First-principles data

compound, symmetry, system, method, remark, result, expt.
alpha-ThSi2-type LaSi2, I41/amd, -, DFT (r2SCAN), -, softest optical mode frequency at q = 0 (negative if unstable) 107.7 cm⁻¹, -
rhenium ditelluride, P-1, -, r2SCAN+rVV10, -, hole mass 14° off [01−1] 0.41 mₑ; hole mass 14° off the a-axis 0.84 mₑ; hole mass 24° off [1−1−1] 1.4 mₑ, -
Sc2Cu2Ag, P4/mbm, -, DFT (r2SCAN), -, formation energy from the elements -0.24 eV/atom, -
Sc2InB2N5, P-1, -, N12, -, hole effective mass (harmonic mean over directions) 0.846 mₑ, -
BaMnGa2Ge, P4/mmm, "(100)-plane biaxial strain: +2.4%, cell clamped out of plane", AM05, -, average DOS within approximately ±0.2 eV of the Fermi level 0.447 states/eV per atom; energy difference ΔE with respect to the unstrained lattice 15.52 meV atom⁻¹; average in-plane stress (tensile positive) 4.802 GPa, -
Ca6VN5, P63/mcm, -, r2SCAN shifted to the HSE06 gap, -, theoretical energy difference ΔE (absorption onset minus band gap) 0.00 eV; direct optical absorption onset E_onset at 10 μm⁻¹ 2.06 eV; maximum theoretical PV efficiency for a 0.5-micrometer-thick absorber (direct absorption only) 21.5 %, -
LaCuNb2O7Cl, P4/mmm, -, r2SCAN+U, -, hull distance 46 meV atom⁻¹; crystallographic density Dx 5.05 g/cc, -
SrCa3Ge2O8, Pm, -, DFT (r2SCAN), -, softest optical mode frequency at q = 0 (negative if unstable) -71.71 cm⁻¹, -
Cs2AsPS6, Imm2, -, PET-MAD-S 1.6 (machine-learned potential), -, vt (polycrystal) 1.277 km s⁻¹; Debye temperature from elastic constants 134.0 K, -
melt-quenched amorphous Si29.1P3.6O67.3, -, -, r2SCAN+rVV10, a learned potential made the glass, "κ_min (Cahill-Pohl, 300 K) 1.0 W/m-K; high-temperature k_min from the Cahill model 1.2 W/m-K; longitudinal sound velocity vl 5.70 km s⁻¹; transverse sound velocity 3.52 km s⁻¹", -
ilmenite-type CaPbO3, R-3, -, DFT (r2SCAN), -, magnetic moment 0.00 Bohr magnetons per atom, -
B1 zinc selenide, -, at 4 GPa, DFT-PBEsol, -, average DOS within approximately ±0.2 eV of the Fermi level 0.333 states/eV per atom; average Fermi velocity 5.110 10⁵ m/s, -
Ta3Ni5Sb5, C2, -, DFT (r2SCAN), -, valence-band separation Ev1 − Ev2 0.19 eV, -
B2 cobalt aluminide, -, -, "r2SCAN, from the Fermi surface", -, mean plasma frequency 4.28 eV, -
ordered Hf0.5Ti1.5Al, P-3m1, -, DFT (r2SCAN), -, density of states at the Fermi energy 0.95 per eV per atom, -
La2MnRhO6, C2/m, -, r2SCAN+U, -, energy offset ΔE to the next same-spin valence band 0.23 eV, -
Y2RuSi2, P4/mbm, -, DFT (r2SCAN), -, resistivity–mean free path product along the worst axis 30.1 ×10⁻¹⁶ Ω m², -
SrDy2CuO5, Pnma, -, r2SCAN+U, -, mean atomic spin moment of copper including its induced spin density 1 μB, -
Sc3Co2Al, P4/mmm, -, DFT (r2SCAN), -, density of states at the Fermi energy 0.37 per eV per atom, -
Nb2Cu2Ga3, Cmcm, -, DFT (r2SCAN), -, crystallographic density Dx 8.35 g/cc; atomization energy per atom 4.40 eV/atom; D(EF) 0.401 per eV per atom, -
α-beryllium oxide, -, -, "r2SCAN+rVV10, from the elastic constants", -, longitudinal sound velocity vl (polycrystalline average) 12.17 km s⁻¹; transverse elastic wave velocity vt of the polycrystalline material 7.42 km s⁻¹; Debye temperature θD calculated from elastic constants 1284 K, "longitudinal speed of sound = 12.391 km/s (wurtzite, 298 K, Hill average from single-crystal constants, ultrasonic pulse), transverse speed of sound = 7059 m/s (ceramic, 99.5% pure, density 2.86 g/cm3, goniometric acoustic velocity), Debye temperature = 1261.8 K (wurtzite, 298 K, from elastic constants, Hill average of single-crystal constants, ultrasonic pulse)"
Y3GaS6, Cmc21, self-trapped hole, DFT (r2SCAN), -, stabilisation energy of the self-trapped state 0.28 eV; level energy relative to the VBM (E − E_VBM) 1.07 eV; distortion energy E_dist 0.79 eV, -
spinel-type HgAl2Se4, -, electron carriers, r2SCAN + spin-orbit coupling, -, peak relaxation-time-normalized power factor at 300 K with S at least 100 μV K⁻¹ in absolute value 1.0 ×10¹⁰ W/(m K² s); peak relaxation-time-normalized power factor at 600 K with S at least 100 μV K⁻¹ in absolute value 2.8 ×10¹⁰ W/(m K² s); peak relaxation-time-normalized power factor at 900 K with S at least 100 μV K⁻¹ in absolute value 6.9 ×10¹⁰ W/(m K² s), -
YIr2Sn2, P4/nmm, -, DFT (r2SCAN), -, V/N 21.0 Å³/atom, -